Calculated properties

Calculations on K(HF)(H2PO4) (space group No. 14) with r2SCAN yield a vibrational entropy (50 K) of 23 J/(mol K), a vibrational entropy (100 K) of 62 J/(mol K), a vibrational entropy (200 K) of 125 J/(mol K), a vibrational entropy (298 K) of 174 J/(mol K), a vibrational entropy (600 K) of 288 J/(mol K) and a vibrational entropy (1000 K) of 391 J/(mol K).

With r2SCAN, we obtain for Co2Rh3Pt4 (space group No. 12) an energy above hull of 35 meV/atom, a cohesive energy of 5.45 eV/atom, a states at Fermi level of 0.89 per eV per atom, an unenhanced Sommerfeld coefficient of 18.90 mJ/(mol K²), a density of 15.79 g/cm³ and a formation energy with spin-orbit coupling of -0.062 eV/atom.

Calculations on NaReO4 (space group I41/a) with r2SCAN yield an isochoric heat capacity (50 K) of 31.8 J/(mol K), an isochoric heat capacity (100 K) of 64.2 J/(mol K), an isochoric heat capacity (200 K) of 96.6 J/(mol K), an isochoric heat capacity (298 K) of 112.8 J/(mol K), an isochoric heat capacity (600 K) of 135.6 J/(mol K) and an isochoric heat capacity (1000 K) of 144.0 J/(mol K). In the lab, it shows a heat capacity of 133.89 J/(mol K) (298 K).

With r2SCAN+U, we obtain for Ca4MnO5 (space group No. 87) a vibrational entropy (50 K) of 8 J/(mol K), a vibrational entropy (100 K) of 43 J/(mol K), a vibrational entropy (200 K) of 134 J/(mol K), a vibrational entropy (298 K) of 212 J/(mol K), a vibrational entropy (600 K) of 370 J/(mol K) and a vibrational entropy (1000 K) of 494 J/(mol K).